Computed values

r²SCAN+rVV10 predicts that bismuth mercury nitride (BiHgN) in C2/m has a R at λ = 450 nm of 41 %, a R at λ = 550 nm of 40 %, a R at λ = 633 nm of 43 % and a R at λ = 650 nm of 42 %.
r²SCAN predicts that D022 VNi3 in I4/mmm has a R at λ = 450 nm of 73 %, a R at λ = 550 nm of 72 %, a R at λ = 633 nm of 68 % and a R at λ = 650 nm of 68 %.
r²SCAN gives intermetallic BaMg3Rh2 in P6/mmm a R at λ = 450 nm of 50 %, a R at λ = 550 nm of 47 %, a R at λ = 633 nm of 42 % and a R at λ = 650 nm of 43 %.
r²SCAN predicts that strontium zinc rhodium oxide (Sr3ZnRhO6) in R-3c has a R at λ = 450 nm of 13 %, a R at λ = 550 nm of 12 %, a R at λ = 633 nm of 11 % and a R at λ = 650 nm of 11 %.
r²SCAN predicts that ordered Zr0.5Ti0.5CuGe2 in P4mm has a R at λ = 450 nm of 51 %, a R at λ = 550 nm of 56 %, a R at λ = 633 nm of 54 % and a R at λ = 650 nm of 54 %.
r²SCAN predicts that hafnium aluminum carbide (Hf4Al3C6) in P63/mmc has a R at λ = 450 nm of 36 %, a R at λ = 550 nm of 34 %, a R at λ = 633 nm of 25 % and a R at λ = 650 nm of 24 %.
r²SCAN predicts that AgAsBiO5 in C2/c has a R at λ = 450 nm of 12 %, a R at λ = 550 nm of 11 %, a R at λ = 633 nm of 14 % and a R at λ = 650 nm of 16 %.
r²SCAN gives intermetallic AgZn5Al6 in Cmmm a R at λ = 450 nm of 83 %, a R at λ = 550 nm of 75 %, a R at λ = 633 nm of 78 % and a R at λ = 650 nm of 80 %.
r²SCAN predicts that intermetallic ScHf2Pd9 in P4/mmm has a R at λ = 450 nm of 66 %, a R at λ = 550 nm of 61 %, a R at λ = 633 nm of 58 % and a R at λ = 650 nm of 57 %.
r²SCAN+rVV10 gives O2S3Sb3 in I4/mmm a R at λ = 450 nm of 33 %, a R at λ = 550 nm of 43 %, a R at λ = 633 nm of 48 % and a R at λ = 650 nm of 50 %.
r²SCAN gives intermetallic Fe2NiAl in Immm a R at λ = 450 nm of 48 %, a R at λ = 550 nm of 51 %, a R at λ = 633 nm of 58 % and a R at λ = 650 nm of 59 %.
r²SCAN predicts that intermetallic Hf2MoRu in P4/mmm has a R at λ = 450 nm of 44 %, a R at λ = 550 nm of 53 %, a R at λ = 633 nm of 59 % and a R at λ = 650 nm of 58 %.